Calculations on Fr2K2BrCl3 (space group Pm, no. 6) with r²SCAN yield a formation energy of -2.15 eV/atom.
Calculations on antiperovskite Mg3SbN with r²SCAN+rVV10 yield a formation energy of -0.79 eV/atom.
Calculations on InO (indium monoxide) (space group Pbca, no. 61) with r²SCAN yield a formation energy of -1.45 eV/atom.
With r²SCAN+rVV10, we obtain for SrErF5 (space group C2/c, no. 15) a formation energy of -4.48 eV/atom.
Calculations on BaPb2Sc4O9 (space group R-3m, no. 166) with r²SCAN yield a formation energy of -3.07 eV/atom.
With MACE-MPA-0 (machine-learned potential), we obtain for Y6BSe3S2 (space group C2/m) a formation energy of -1.70 eV/atom.
With r²SCAN+SOC, we obtain for In2Ga3BP6 (space group Pmm2, no. 25) a formation energy of -0.29 eV/atom.
Calculations on TaHfCN (space group R3m, no. 160) with HSE yield a formation energy of -1.20 eV/atom.
Calculations on WFe2P12 (space group Pbcn, no. 60) with r²SCAN yield a formation energy of -0.34 eV/atom.
With r²SCAN, we obtain for Ca3Zn3Al (space group C2/m, no. 12) a formation energy of -0.29 eV/atom.
With r²SCAN, we obtain for Ge5Se4Te (space group I4/mmm, no. 139) a formation energy of -0.09 eV/atom.
With r²SCAN+U, we obtain for Bi2NpO6 (space group Pnnm, no. 58) a formation energy of -2.05 eV/atom.